Calculated properties

Within PET-MAD, harmonic, on a structure that the potential relaxed and DFT didn't, SnGeO4 [Pbcn] is found to have a lowest Γ-point optical phonon frequency from a machine-learned potential (negative if imaginary) of 107 cm⁻¹, a MLIP highest zone-center phonon frequency without the non-analytical correction of 769 cm⁻¹, a phonon ω_min over cell-doubling q (ML potential, < 0 if imaginary) of 55 cm⁻¹, a MLIP minimum phonon frequency ω_min (negative if imaginary, otherwise 0) of 0 cm⁻¹, a highest phonon frequency from a machine-learned interatomic potential of 784 cm⁻¹ and an average vibrational frequency calculated with a machine-learned force field of 419 cm⁻¹.

Within PET-MAD, harmonic, on a structure that the potential relaxed and DFT didn't, Hf3P4 [P4/nmm, #129] is found to have a lowest Γ-point optical phonon frequency from a machine-learned potential (negative if imaginary) of 12 cm⁻¹, a MLIP highest zone-center phonon frequency without the non-analytical correction of 415 cm⁻¹, a phonon ω_min over cell-doubling q (ML potential, < 0 if imaginary) of 6 cm⁻¹, a MLIP minimum phonon frequency ω_min (negative if imaginary, otherwise 0) of 0 cm⁻¹, a highest phonon frequency from a machine-learned interatomic potential of 421 cm⁻¹ and an average vibrational frequency calculated with a machine-learned force field of 218 cm⁻¹.